Within r2SCAN, Ni$_{5}$ZnAl$_{3}$Ge [R3m] (spin-orbit: if heavy) is found to have a resistivity at 300 K of a square wire 8 nm wide in r2SCAN, with any correction for spin-orbit coupling of 18.8 μΩ cm.
Sc$_{4}$GaGe$_{3}$O$_{4}$ [P-42m] was studied in r2SCAN, where its resistivity at 300 K of a square wire 8 nm wide in r2SCAN, with any correction for spin-orbit coupling equals 17.6 μΩ cm, its Drude lifetime of the electrons at 300 K in r2SCAN, with any correction for spin-orbit coupling equals 7.5 fs, its phonon-limited resistivity at 77 K by Ziman's formula in r2SCAN, with any correction for spin-orbit coupling equals 3.17 μΩ cm, its plasma energy in r2SCAN, with any correction for spin-orbit coupling equals 5.78 eV, its rise of the phonon-limited resistivity with temperature at 300 K in r2SCAN, with any correction for spin-orbit coupling equals 0.362 % per K and its ratio of the highest to the lowest resistivity by direction equals 50.25.
rock-salt vanadium carbide was studied in r2SCAN, where its resistivity at 300 K of a square wire 8 nm wide in r2SCAN, with any correction for spin-orbit coupling equals 39.7 μΩ cm, its Drude lifetime of the electrons at 300 K in r2SCAN, with any correction for spin-orbit coupling equals 3.6 fs, its phonon-limited resistivity at 77 K by Ziman's formula in r2SCAN, with any correction for spin-orbit coupling equals 3.63 μΩ cm, its plasma energy in r2SCAN, with any correction for spin-orbit coupling equals 6.29 eV, its rise of the phonon-limited resistivity with temperature at 300 K equals 0.406 % per K and its ratio of the highest to the lowest resistivity by direction in r2SCAN, with any correction for spin-orbit coupling equals 1.00.